DFT results

formula & symmetry & functional & constant-volume heat capacity at 50 K [J/(mol K)] & constant-volume heat capacity at 100 K [J/(mol K)] & constant-volume heat capacity at 200 K [J/(mol K)] & constant-volume heat capacity at 298 K [J/(mol K)] & constant-volume heat capacity at 600 K [J/(mol K)] & constant-volume heat capacity at 1000 K [J/(mol K)] \\
\hline
Tl$_4$PbI$_6$ & Pbam, No. 55 & r2SCAN+rVV10 & 221 & 258 & 271 & 273 & 274 & 274 \\
Zn$_2$GeF$_8$ & C2/m, No. 12 & r2SCAN & 40 & 104 & 188 & 226 & 260 & 270 \\
Zr$_2$Ge & P-62m, No. 189 & r2SCAN & 18.0 & 46.8 & 65.7 & 70.5 & 73.8 & 74.4 \\
Hf$_2$NiRuSb$_2$ & I-42d, No. 122 & r2SCAN & 41.4 & 97.8 & 133.2 & 141.6 & 147.6 & 148.8 \\
Zn$_2$Cr$_3$O$_8$ & P6$_3$mc, No. 186 & r2SCAN+U & 25 & 81 & 181 & 239 & 298 & 315 \\
AgMg$_2$InTe$_4$ & I-42m, No. 121 & r2SCAN+rVV10 & 90.4 & 144.8 & 181.6 & 190.4 & 197.6 & 198.4 \\
LiBa$_2$GaS$_4$ & P2$_1$/m, No. 11 & r2SCAN+rVV10 & 60.8 & 116.8 & 166.4 & 182.4 & 195.2 & 197.6 \\
Ba2SrCaO4 & P2/m & r2SCAN & 50.4 & 112.0 & 164.8 & 182.4 & 195.2 & 197.6 \\
AcCl$_3$ & P6$_3$/m, No. 176 & r2SCAN+rVV10 & 32.4 & 68.0 & 90.0 & 95.2 & 98.4 & 99.2 \\
Cu$_3$O$_2$F$_2$ & P2$_1$/c, No. 14 & r2SCAN & 26.6 & 69.3 & 120.4 & 143.5 & 165.2 & 171.5 \\
Hg(HF)2(AsF6)2 & P-1 & r2SCAN+rVV10 & 95 & 171 & 285 & 352 & 424 & 446 \\
Y2Ru2Al & Immm & r2SCAN & 44.5 & 86.0 & 111.5 & 118.5 & 123.0 & 124.0 \\